* BiKLa₁₂O₂₄Sn₂ (R3, No. 146): r²SCAN unit cell volume (hexagonal axes) 2142 Å³, number of formula units Z 3
* Fe₄O₁₁P₂ (P-1, No. 2): r²SCAN (remark: not the ground state) unit cell volume 181.2 Å³, number of atoms in the cell 17
* BeZnTe2 (Cm): PET-OMat-S (machine-learned potential) unit cell volume (Z = 4) 415.3 Å³
* AcAl₂LaO₆ (Pmma, No. 51): r²SCAN unit cell volume (20 atoms) 224.0 Å³
* AgCuGa₃Ni₃ (Pmm2, No. 25): TM (remark: doubtful: the cell isn't fully relaxed) unit cell volume (Z = 1) 102.3 Å³, volume per atom 12.79 Å³
* Br₄Cs₃Li (Pnma, No. 62): r²SCAN+rVV10 unit cell volume 1207 Å³, number of formula units Z 4, volume per atom 37.73 Å³
* HgTe₂Zn (I-42d, No. 122): r²SCAN+rVV10 unit cell volume 498.6 Å³, number of formula units Z 4
* Ge₃Se₃SnTe (Amm2, No. 38): PBEsol unit cell volume 384.3 Å³, number of formula units Z 2, volume per atom 24.02 Å³
* CdCu₃O₄ (Pm-3m, No. 221): revPBE unit cell volume 88.25 Å³, number of formula units Z 1, volume per atom 11.03 Å³
* Al₂LaSiZn (I4mm, No. 107): r²SCAN unit cell volume (10 atoms) 193.7 Å³, volume per atom 19.37 Å³